compound  symmetry  method  result
lithium calcium ruthenium oxide (LiCa3RuO6)  R-3c  r2SCAN  rms displacement along one axis at 298 K (Li) 0.141 Å; rms displacement along one axis at 298 K (Ca) 0.078 Å; rms displacement along one axis at 298 K (Ru) 0.058 Å; rms displacement along one axis at 298 K (O) 0.090 Å
strontium tin nitride (Sr2SnN2)  Cmce  r2SCAN  rms displacement along one axis at 298 K (Sr) 0.088 Å; rms displacement along one axis at 298 K (Sn) 0.081 Å; rms displacement along one axis at 298 K (N) 0.092 Å
magnesium zinc fluoride (MgZn2F6)  P-31m  r2SCAN  rms displacement along one axis at 298 K (Mg) 0.080 Å; rms displacement along one axis at 298 K (Zn) 0.086 Å; rms displacement along one axis at 298 K (F) 0.096 Å
K2LiAlH6  R-3m  r2SCAN  rms displacement along one axis at 298 K (K) 0.124 Å; rms displacement along one axis at 298 K (Li) 0.135 Å; rms displacement along one axis at 298 K (Al) 0.096 Å; rms displacement along one axis at 298 K (H) 0.164 Å
BeSe  P42/mnm  r2SCAN  rms displacement along one axis at 298 K (Be) 0.097 Å; rms displacement along one axis at 298 K (Se) 0.081 Å
manganese carbide (Mn2C)  Pnnm  r2SCAN  rms displacement along one axis at 298 K (Mn) 0.067 Å; rms displacement along one axis at 298 K (C) 0.067 Å
KReO4  I41/a  r2SCAN  rms displacement along one axis at 298 K (K) 0.140 Å; rms displacement along one axis at 298 K (Re) 0.119 Å; rms displacement along one axis at 298 K (O) 0.150 Å
GaSiAsS  P3m1  r²SCAN+rVV10  rms displacement along one axis at 298 K (Ga) 0.104 Å; rms displacement along one axis at 298 K (Si) 0.099 Å; rms displacement along one axis at 298 K (As) 0.100 Å; rms displacement along one axis at 298 K (S) 0.103 Å